Compound & Space group & Theory & Bulk modulus B$_{0}$ [GPa] \\
\hline
Heusler LiPd2Ge & Fm-3m & LDA & 157 \\